DFT results

| Formula | Space group | System | Theory | Result |
|---|---|---|---|---|
| Mg5Sb | Cmmm | - | HSE12s | DOS within ~0.4 eV of EF 0.353 states/eV per atom |
| KRh2P2 | I4/mmm | - | r²SCAN | principal EFG component Vzz at the K site -1.13 ×10²¹ V/m²; EFG asymmetry (K) 0.00; abs(CQ) for K 1.64 MHz; max. NQR freq. (K) 0.821 MHz; principal EFG component Vzz at the Rh site 1.80 ×10²¹ V/m²; EFG asymmetry (Rh) 0.00 |
| ordered Mg₀.₂₅Hg₀.₇₅Te | I4̄2m, #121 | mobile electrons | HSE06 with spin–orbit coupling | Seebeck coefficient at 600 K and a carrier concentration of 1e+18 cm⁻³ -232 μV K⁻¹; Seebeck coefficient at 600 K and a carrier concentration of 1e+19 cm⁻³ -92 μV K⁻¹ |
| BaNp₄O₁₂ | C2/m, #12 | - | r2SCAN+U | formation enthalpy -3.06 eV/atom |
| FeIrNi₄ | Cmmm, #65 | - | r²SCAN | plasma frequency ωp 4.72 eV; RMS Fermi velocity 4.14 ×10⁵ m/s; electrical resistivity times electron MFP 11.0 ×10⁻¹⁶ Ω m²; smallest intraband plasma frequency 4.47 eV; largest principal value of ωp 5.14 eV; electrical resistivity times electron mean free path (ρ·λ) for transport along the best axis 9.51 ×10⁻¹⁶ Ω m² |
| trititanium pentoxide (Ti₃O₅) | P1, #1 | - | r2SCAN+U | elastic constant C24 -8.2 GPa; elastic constant C25 -0.3 GPa; elastic constant C26 4.6 GPa; elastic constant C34 0.4 GPa; elastic constant C35 -0.2 GPa; elastic constant C36 0.1 GPa |
| La₃O₆Sc | R3̄, #148 | interstitial Se | r2SCAN, against HSE06's band edges | donor CTL below the CB minimum 3.84 eV; acceptor level above the VBM 2.77 eV; ionization energy of the deepest defect level, measured from the nearer band edge 2.77 eV |
| Br₄Cs₂I₂V | I4/mmm, #139 | - | r2SCAN+U+rVV10 | abs(CQ) for V 9.89 MHz; max. NQR freq. (V) 2.11 MHz; principal EFG component Vzz at the I site 40.9 ×10²¹ V/m²; EFG asymmetry (I) 0.24; abs(CQ) for I 681 MHz; max. NQR freq. (I) 202 MHz |